| crystal | space group | functional | energy separation between the two highest valence bands [eV] |
|---|---|---|---|
| BaCa2MoO6 | R-3 | DFT (r2SCAN) | 0.03 |
| Ba3PbO4 | C2/m | DFT (r2SCAN) | 0.01 |
| C4H11GaN2S2 | P21/c | r²SCAN+rVV10 | 0.00 |
| CdBrCl | P3m1 | r²SCAN+rVV10 | 0.00 |
| ErCo(CN)6·4H2O | Cmcm | r²SCAN+rVV10 | 0.00 |
| C15H18N2O5 | P-1 | r²SCAN+rVV10 | 0.04 |
| KSbO3 | Pn-3 | DFT (r2SCAN) | 0.00 |
| CsZnInAs2 | C2/m | r²SCAN+rVV10 | 0.13 |